When Ta4Nb3V intermetallic [P4/mmm, no. 123] is calculated with r2SCAN meta-GGA, the total magnetic moment is 0.00 μB per formula unit. We ran r2SCAN meta-GGA on Pb2SbF7 [Fmm2] and found that its total magnetic moment is 0.00 μB per formula unit. When ZnIn4Al2SiP8 [P2] is calculated with r2SCAN+rVV10, the total magnetic moment is 0.00 μB per formula unit. When HfZr3C2 (hafnium zirconium carbide) [R-3m, no. 166] is calculated with r2SCAN meta-GGA, the total magnetic moment is 0.00 μB per formula unit. We ran r2SCAN+U+rVV10 on Rb3NaV2Cl9 (rubidium sodium vanadium chloride) [C2/m, no. 12] and found that its total magnetic moment is 0.00 μB per formula unit. We ran DFT-LDA on Cr3PbP [P-421m] (remark: doubtful; another spin order may be lower) and found that its total magnetic moment is 0.99 μB per formula unit. We ran r2SCAN meta-GGA on Fe2CuGe2 (iron copper germanide) [Pnma, no. 62] and found that its total magnetic moment is 0.00 μB per formula unit. When CoIrPt4 intermetallic [C2/m, no. 12] is calculated with HISS (remark: another spin order may be lower), the total magnetic moment is 5.13 μB per formula unit. When kieserite-type MgSeO4·H2O [C2/c] is calculated with DFT (PBEsol), the total magnetic moment is 0.00 μB per formula unit. When Sc2NiGaO6 (scandium nickel gallium oxide) [R3, no. 146] is calculated with PBEsol+SOC (remark: another spin order may be lower), the total magnetic moment is 1.00 μB per formula unit. We ran WC on PtMn intermetallic [P4/mmm, no. 123] and found that its total magnetic moment is 0.00 μB per formula unit. When RuCo2Al intermetallic [Fm-3m, no. 225] is calculated with r2SCAN meta-GGA, the total magnetic moment is 4.75 μB per formula unit. When Mn2NiO8 (manganese nickel oxide) [P-3, no. 147] is calculated with LDA+U, the total magnetic moment is 2.00 μB per formula unit. When Cr2SiO4 [Fddd, no. 70] is calculated with r2SCAN+U, the total magnetic moment is 0.00 μB per formula unit. We ran r2SCAN+rVV10 on Hg3CdTe4 [P-43m] and found that its total magnetic moment is 0.00 μB per formula unit. When ZrMo2CrN4 (zirconium molybdenum chromium nitride) [P3m1, no. 156] is calculated with r2SCAN meta-GGA (remark: another spin order may be lower), the total magnetic moment is 2.70 μB per formula unit. We ran r2SCAN meta-GGA on Mg10Y2CaSr3Li2N12 [C2/m, no. 12] and found that its total magnetic moment is 0.00 μB per formula unit. We ran r2SCAN meta-GGA on InGaW6Te6 [Pm] and found that its total magnetic moment is 0.00 μB per formula unit. We ran r2SCAN+rVV10 on BaLaTi2S6 (barium lanthanum titanium sulfide) [P-6m2, no. 187] and found that its total magnetic moment is 0.00 μB per formula unit. When Li4RhH4 (lithium rhodium hydride) [I4/m, no. 87] is calculated with r2SCAN+rVV10, the total magnetic moment is 0.00 μB per formula unit. When Ir2Co [I4/mmm] is calculated with DFT (PBEsol) (remark: other calculations of this phase find no net moment), the total magnetic moment is 1.27 μB per formula unit. When Mg2Al7 intermetallic [C2/m, no. 12] is calculated with r2SCAN meta-GGA, the total magnetic moment is 0.00 μB per formula unit. When ScCo2Si2 (scandium cobalt silicide) [Pbcm, no. 57] is calculated with r2SCAN meta-GGA, the total magnetic moment is 0.00 μB per formula unit. We ran r2SCAN+U on CrRhSnO6 (chromium rhodium tin oxide) [P4_2nm, no. 102] and found that its total magnetic moment is 1.00 μB per formula unit.